* RbPu2Cl7 (space group Cmmm): r2SCAN+rVV10 hole mass (along b) 39 m_e
* Cs2CrCl4F2 (space group C2/m, monoclinic): r2SCAN+U+rVV10 electron mass (at 7° from c) 5.1 m_e, electron mass (at 7° from the normal to the bc plane) 13 m_e, electron mass (along b) 32 m_e
* Cr4OF11 (space group P1): r2SCAN+U magnetic moment 0.69 μB/atom
* Y2Ru3Ga (space group R-3m, rhombohedral): r2SCAN interband ε2 (3 eV) 14, interband ε2 (5 eV) 7.1
* Y2GeNbN5 (space group Cmc21, orthorhombic): r2SCAN field gradient Vzz (Ge) 9.57 ×10²¹ V/m², field gradient's asymmetry (Ge) 0.01, quadrupole coupling size (Ge) 45.4 MHz, highest NQR line (Ge) 7.56 MHz, field gradient Vzz (Nb) 4.03 ×10²¹ V/m², field gradient's asymmetry (Nb) 0.64
* Rb4Mg2PbSn (space group Amm2, orthorhombic): r2SCAN formation energy -0.23 eV/atom
* Ca2Co7P4 (space group Pmn21, orthorhombic): r2SCAN volume 13.0 Å³/atom
* amorphous (La2O3)0.457(Al2O3)0.267(TiO2)0.276: r2SCAN with HSE06's shift (remark: a learned potential made the glass) computed Tauc gap 4.842 eV, refractive index at 633 nm 1.976
* lanthanum calcium oxoborate (space group Cm, monoclinic), O vacancy defect (VO), Wyckoff site 2a, x = 0.17, y = 0, z = 0.08: r2SCAN with HSE06 band edges transition level above valence band (-1/-2) 5.83 eV, transition level below conduction band (-1/-2) 0.22 eV
* Ba3Ca4Ag4 (space group Immm, orthorhombic): r2SCAN unscreened plasma energy of free electrons 2.65 eV, least unscreened plasma energy over polarisations 2.50 eV, lowest plasmon 4.51 eV, width of clear window above plasmon 0.00 eV, plasmonic quality −ε1/ε2 at 633 nm 1.4, sunlight absorbed by an opaque piece 34 %
* K2HgPu3O12 (space group C2/m): HSE06 computed band gap 2.70 eV
* NaTlCaS2 (space group C2/m, monoclinic): LDA computed smallest direct gap 2.143 eV